Computed values

ordered Mg₀.₇₅Zn₀.₂₅S (P-43m, cubic), V_{S} defect by r²SCAN with HSE06 band edges => (+2/+1) defect level above the top of the valence band 2.16 eV, (+2/+1) defect level below the bottom of the conduction band 1.94 eV, (+1/0) defect level above the top of the valence band 2.22 eV, (+1/0) defect level below the bottom of the conduction band 1.88 eV, (0/-1) defect level above the top of the valence band 3.92 eV, (0/-1) defect level below the bottom of the conduction band 0.18 eV
ordered Ga₀.₈₇₅Al₀.₁₂₅P (F-43m, cubic), P_{Al} defect by r²SCAN with HSE06 band edges => (+2/+1) defect level above the top of the valence band 1.01 eV, (+2/+1) defect level below the bottom of the conduction band 1.26 eV, (+1/0) defect level above the top of the valence band 1.34 eV, (+1/0) defect level below the bottom of the conduction band 0.93 eV, (0/-1) defect level above the top of the valence band 1.97 eV, (0/-1) defect level below the bottom of the conduction band 0.30 eV
ZrNBr (R-3m), V on Zr's site by DFT-HSE06 => (+1/0) defect level above the top of the valence band 1.23 eV, (+1/0) defect level below the bottom of the conduction band 1.13 eV, (0/-1) defect level above the top of the valence band 1.36 eV, (0/-1) defect level below the bottom of the conduction band 1.00 eV
Y₂MoO₃(SeO₃)₃ (P-1, triclinic), Hᵢ defect by DD-RSH-CAM (remark: further charges may be stable) => (+1/0) defect level above the top of the valence band 3.09 eV, (+1/0) defect level below the bottom of the conduction band 2.29 eV, (0/-1) defect level above the top of the valence band 4.86 eV, (0/-1) defect level below the bottom of the conduction band 0.51 eV
beta-Ga2O3 (C2/m), F on O's site next to Zr on Ga's site by DFT-r2SCAN (remark: F_O–Zr_Ga(0) has rearranged away from the named sites; at or just beyond a band edge in HSE06) => (+2/0) defect level above the top of the valence band 3.28 eV
LaY₃O₆ (C2, monoclinic), Laᵢ defect by r²SCAN with HSE06 band edges => (+3/+2) defect level above the top of the valence band 3.72 eV, (+3/+2) defect level below the bottom of the conduction band 1.47 eV, (+2/+1) defect level above the top of the valence band 4.27 eV, (+2/+1) defect level below the bottom of the conduction band 0.92 eV, (+1/0) defect level above the top of the valence band 4.40 eV, (+1/0) defect level below the bottom of the conduction band 0.79 eV
InSiO3 (P-31m), O vacancy by DFT-HSE06 (remark: further charges may be stable) => (+2/0) defect level above the top of the valence band 2.46 eV, (+2/0) defect level below the bottom of the conduction band 1.89 eV
YCuOSe (P4/nmm), Mg on Y's site by r²SCAN with HSE06 band edges => (0/-1) defect level above the top of the valence band 0.04 eV, (0/-1) defect level below the bottom of the conduction band 2.39 eV